| compound | symmetry | system | method | result |
|---|---|---|---|---|
| Ag2AuBaPt | I4mm | lattice parameters set to BaMg2PtAu values | r2SCAN | density of electronic states g(E) within roughly 0.2 eV on either side of the Fermi level 0.332 states/eV per atom; Drude plasma energy ħω_p averaged over directions 4.292 eV; in-plane Drude plasma frequency 3.879 eV; ħω_p,c 5.017 eV; orientationally averaged ρλ figure of merit 19.75 10⁻¹⁶ Ω m²; basal-plane ρλ 24.65 10⁻¹⁶ Ω m² |
| Ti5WRu6 | Immm | - | r2SCAN | real part of the dielectric function at 633 nm 24; absorptive part ε_2 of the complex permittivity for 633 nm light 33 |
| MgVCo2 | P4/mmm | - | r2SCAN with spin–orbit coupling | orbital magnetic moment of cobalt with spins along c 0.038 Bohr magnetons |
| AsO4Zr | Cm | - | r2SCAN | refractive index n_b (E ∥ b) 1.859; n for E ∥ (θ = 3° from z, φ = 0° from x) 1.877; n for E ∥ (θ = 87° from z, φ = 180° from x) 2.020 |